Simulation summary

When MnGa in P213 is calculated with MACE-MPA-0 (machine-learned potential), the lowest optical phonon at the zone centre (negative if imaginary) is 68.63 cm⁻¹.
We ran DFT-PBEsol on SrTiF5 in C2/c (at 6 GPa) and found that its lowest optical phonon at the zone centre (negative if imaginary) is 60.55 cm⁻¹.
We ran SevenNet-l3i5 (machine-learned potential) on hexagonal TiPtGe in P-6m2, no. 187 and found that its lowest optical phonon at the zone centre (negative if imaginary) is 73.59 cm⁻¹.
When cubic NaHgPbSb in F-43m, no. 216 is calculated with vdW-DF3-opt2, the lowest optical phonon at the zone centre (negative if imaginary) is 55.49 cm⁻¹.
We ran DFT-r2SCAN on rhombohedral barium orthovanadate in R-3m, no. 166 ((0001)-plane biaxial strain: -0.5%) and found that its lowest optical phonon at the zone centre (negative if imaginary) is 43.52 cm⁻¹, its mean electronic relative permittivity is 3.693, its long-wavelength refractive index (mean over directions) is 1.922 and its birefringence (extraordinary less ordinary index) is 0.010.
We ran PET-OMat-S (machine-learned potential) on tetragonal Ti2Pt3 in I4/mmm, no. 139 and found that its lowest optical phonon at the zone centre (negative if imaginary) is 58.27 cm⁻¹.
When tetragonal LaRhGa3 in I4mm, no. 107 (at the lattice parameters of LaRhSi3) is calculated with PET-OMAD-S (machine-learned potential), the lowest optical phonon at the zone centre (negative if imaginary) is 65.25 cm⁻¹.
When tetragonal BaAg2As2 in I4/mmm, no. 139 (at the lattice parameters of BaAg2Si2) is calculated with SevenNet-l3i5 (machine-learned potential), the lowest optical phonon at the zone centre (negative if imaginary) is -45.79 cm⁻¹.
When Al2PSb in R3m (+0.75% uniaxial strain along [0001]) is calculated with MACE-MPA-0 (machine-learned potential), the lowest optical phonon at the zone centre (negative if imaginary) is 48.40 cm⁻¹.
When monoclinic Sr2H4SeS3 in Cm, no. 8 (-2% [001] uniaxial strain) is calculated with rVV10, the lowest optical phonon at the zone centre (negative if imaginary) is 22.42 cm⁻¹.
When rutile stannic oxide (-1.2% [100] uniaxial strain) is calculated with DFT-PBEsol, the lowest optical phonon at the zone centre (negative if imaginary) is 104.0 cm⁻¹, the mean lattice thermal conductivity at 300 K is 36.04 W/(m K), the lattice thermal conductivity across the c axis at 300 K is 30.73 W/(m K), the lattice thermal conductivity along the c axis at 300 K is 46.67 W/(m K) and the mean lattice thermal conductivity at 300 K with a single isotope of each element is 37.84 W/(m K). When unstrained SnO2 (P42/mnm) is measured, the thermal conductivity is 30.3 W/(m K) (ceramic, 311 K, 98% SnO2, bulk density 6.62 g/cm3). When unstrained SnO2 (rutile, P42/mnm) is measured, the thermal conductivity is 55 W/(m K) (in the basal plane). When unstrained SnO2 (tetragonal, P42/mnm) is measured, the thermal conductivity is 51.4 W/(m K) (single crystal, along c, 298 K, laser flash).
When orthorhombic Rh3Pd3Zn3InGa2 in Cmm2, no. 35 (P = 8 GPa) is calculated with DFT-PBEsol, the lowest optical phonon at the zone centre (negative if imaginary) is 62.57 cm⁻¹.
We ran PET-OMat-S (machine-learned potential) on monoclinic AgMnO2 in C2/m, no. 12 ((100)-plane biaxial strain: +1%) (remark: not the ground state) and found that its lowest optical phonon at the zone centre (negative if imaginary) is 96.85 cm⁻¹.
We ran PET-OMat-S (machine-learned potential) on tetragonal In2Al2PAs3 in P-4m2, no. 115 and found that its lowest optical phonon at the zone centre (negative if imaginary) is 57.05 cm⁻¹.
We ran DFT-PBEsol on cubic BeZn3Te4 in P-43m, no. 215 and found that its lowest optical phonon at the zone centre (negative if imaginary) is 59.35 cm⁻¹, its mean electronic relative permittivity is 8.592, its long-wavelength refractive index (mean over directions) is 2.931 and its birefringence (extraordinary less ordinary index) is 0.000.
When orthorhombic strontium stannate in Cmcm, no. 63 (-0.8% [100] uniaxial strain) is calculated with DFT-PBEsol, the lowest optical phonon at the zone centre (negative if imaginary) is 89.25 cm⁻¹, the mean electronic relative permittivity is 4.349 and the long-wavelength refractive index (mean over directions) is 2.086.